{"compound": "TiCoNiAl", "space_group": "F-43m", "method": "GGA-PBEsol", "cell volume per atom [Å^3/atom]": 12}
{"compound": "BaCdAsF", "space_group": "P4/nmm", "method": "HSE06 with spin-orbit coupling where it matters, at 300 K", "hole density-of-states effective mass (HSE06) [m₀]": 1.04}
{"compound": "hexagonal Mg3BN3", "method": "r²SCAN", "K0 [GPa]": 108}
{"compound": "C6H6F4N4O8", "space_group": "P21/c", "method": "r²SCAN+rVV10", "mean C Bader volume [Å³]": 5.0, "mean H Bader volume [Å³]": 4.3, "mean O Bader volume [Å³]": 15.0, "mean N Bader volume [Å³]": 9.3, "mean F Bader volume [Å³]": 14.2}
{"compound": "V8Ru", "space_group": "I4/mmm", "method": "r²SCAN", "cell volume per atom [Å^3/atom]": 13}
{"compound": "Zr5O2N", "space_group": "C2/c", "method": "r²SCAN", "(ρλ)_max (worst transport axis) [×10⁻¹⁶ Ω m²]": 54.8}
{"compound": "Zr2In2N", "space_group": "R-3m", "method": "GGA-PBEsol", "electronic DOS in a window of about ±0.2 eV centered on the Fermi energy [states/eV per atom]": 0.449, "Hill shear modulus [GPa]": 54.17, "Hill-averaged Young's modulus [GPa]": 140.2, "single-crystal elastic constant C11 [GPa]": 201.8, "single-crystal elastic constant C12 [GPa]": 51.10, "single-crystal elastic constant C13 [GPa]": 72.95}
{"compound": "L12 PtCo3", "method": "DFT-LDA", "minimum optical phonon frequency ω_min at the Γ point (imaginary modes negative) [cm⁻¹]": 124.3}
{"compound": "Lu2Te5O13", "space_group": "P-1", "method": "r²SCAN+rVV10", "K0 [GPa]": 51}
{"compound": "RbLuRuH6", "space_group": "F-43m", "method": "r²SCAN", "remark": "without LO-TO splitting", "highest optical phonon frequency at Γ [cm⁻¹]": 1801}
{"compound": "ordered BaPt2Sn1.5Ge0.5", "space_group": "P-4m2", "method": "r²SCAN", "reflectance at 450 nm [%]": 43, "reflectance at 550 nm [%]": 59, "reflectance at 633 nm [%]": 66, "reflectance at 650 nm [%]": 67}
{"compound": "Na2Cu2ThTe4", "space_group": "C2/m", "method": "r²SCAN", "enthalpy of formation [eV per atom]": -0.9}
{"compound": "Ag2AlGaO4", "space_group": "P-3m1", "system": "3 + 3 superlattice", "method": "r²SCAN", "hole effective mass mh* harmonically averaged over directions [m₀]": 1.041}
{"compound": "CaZrPd2", "space_group": "P4/mmm", "method": "r²SCAN", "modulus of rigidity (G) [GPa]": 32.9, "E [GPa]": 87.1, "Poisson's coefficient ν": 0.33, "mass density [g/cm3]": 6.93, "hydrostatic bulk modulus [GPa]": 82.6, "universal elastic anisotropy index": 0.30}
{"compound": "amorphous W–B–N (60 at.% W, 20 at.% B and 20 at.% N)", "method": "r²SCAN", "remark": "a learned potential made the glass; not converged", "S(300 K) [μV/K]": -5.7}
{"compound": "Nd3NbO7", "space_group": "Pnma", "method": "HSE", "remark": "4f levels left out", "theoretical energy band gap [eV]": 4.5}
{"compound": "ordered Ta0.5Nb0.5Os4", "space_group": "P2_1/m", "system": "spin-paired calculation", "method": "r²SCAN", "theoretical energy band gap [eV]": 0.0}
{"compound": "NbWGa", "space_group": "I4mm", "method": "PBEsol+SOC", "electronic DOS in a window of about ±0.4 eV centered on the Fermi energy [states/eV per atom]": 0.495}
{"compound": "ordered W0.5Mo0.5S2", "space_group": "Cmm2", "system": "nanosheet, thickness of 4 layers", "method": "HSEsol", "VBM depth below vacuum [eV]": 5.7}
{"compound": "PdV3O9", "space_group": "C2/c", "method": "r²SCAN", "net magnetic moment μ [μ_B/atom]": 0.0}
{"compound": "BaAgP", "space_group": "P6_3/mmc", "method": "HSE06 + spin-orbit coupling", "σ/τ (undoped, 600 K) [×10¹⁸ per Ω m s]": 0.0056, "σ/τ (undoped, 900 K) [×10¹⁸ per Ω m s]": 0.12}
{"compound": "RhPt", "space_group": "I41/amd", "method": "r²SCAN", "ε2 at 3 eV excluding the intraband (Drude) term": 12, "ε2 at 5 eV excluding the intraband (Drude) term": 4.0}
{"compound": "Ti4AuC2Bi", "space_group": "P-6m2", "method": "r²SCAN", "mean Ti Bader volume [Å³]": 9.8, "mean Au Bader volume [Å³]": 24.9, "mean C Bader volume [Å³]": 14.0, "mean Bi Bader volume [Å³]": 26.8}
{"compound": "Ru2TiSi", "space_group": "Fm-3m", "system": "holes", "method": "r²SCAN + spin-orbit coupling", "remark": "The undoped crystal's own electrons and holes change the coefficient by 10 μV/K or more up to 10¹⁹ per cm³ at 300 K, up to 10¹⁹ at 600 K and up to 10²⁰ at 900 K, and the second set's often at heavier doping and lower temperature too. Those values hang on the gap, and on giving electrons and holes the same relaxation time. HSE06 gives these bands a gap of 0.71 eV", "peak τ-scaled power factor σS²/τ at 300 K [×10¹⁰ W/(m K² s)]": 5.5, "peak τ-scaled power factor σS²/τ at 600 K [×10¹⁰ W/(m K² s)]": 16, "peak τ-scaled power factor σS²/τ at 900 K [×10¹⁰ W/(m K² s)]": 28}